Calculated properties

Crystal	Space group	Method	Result
Ag2(NO3)Cl	Pnma	r²SCAN	electrons per atom (filled shells, O 2p) 4.5; band centre from the valence band top (filled shells, O 2p) -4.44 eV
CaCuPtY	No. 38	r²SCAN	electrons per atom (filled shells, Y 4d) 2.1; band centre from the Fermi level (filled shells, Y 4d) -2.42 eV; electrons per atom (filled shells, Pt 5d) 9.2; band centre from the Fermi level (filled shells, Pt 5d) -3.46 eV; electrons per atom (filled shells, Cu 3d) 9.8; band centre from the Fermi level (filled shells, Cu 3d) -3.06 eV
C14H11BrClNO	No. 2	r²SCAN+rVV10	electrons per atom (filled shells, N 2p) 3.5; band centre from the valence band top (filled shells, N 2p) -4.25 eV; electrons per atom (filled shells, Br 4p) 5.0; band centre from the valence band top (filled shells, Br 4p) -2.79 eV; electrons per atom (filled shells, Cl 3p) 5.1; band centre from the valence band top (filled shells, Cl 3p) -3.61 eV
Ga6NiY	No. 123	r²SCAN	electrons per atom (filled shells, Ga 4p) 2.2; band centre from the Fermi level (filled shells, Ga 4p) -4.17 eV
InHfF5	P21/c	r²SCAN	electrons per atom (filled shells, F 2p) 5.6; band centre from the valence band top (filled shells, F 2p) -4.39 eV
CuSSb	No. 62	r²SCAN	electrons per atom (filled shells, Cu 3d) 9.7; band centre from the Fermi level (filled shells, Cu 3d) -2.67 eV; electrons per atom (filled shells, Sb 5s) 1.7; band centre from the Fermi level (filled shells, Sb 5s) -9.89 eV; electrons per atom (filled shells, Sb 5p) 3.0; band centre from the Fermi level (filled shells, Sb 5p) -4.25 eV
B2MnNi5O10	No. 26	r²SCAN+U	electrons per atom (filled shells, O 2p) 5.1; band centre from the Fermi level (filled shells, O 2p) -4.39 eV
Cr4NbSn	No. 216	r²SCAN	electrons per atom (filled shells, Nb 4d) 4.4; band centre from the Fermi level (filled shells, Nb 4d) -2.34 eV; electrons per atom (filled shells, Cr 3d) 5.2; band centre from the Fermi level (filled shells, Cr 3d) -2.09 eV; electrons per atom (filled shells, Sn 5s) 1.1; band centre from the Fermi level (filled shells, Sn 5s) -9.14 eV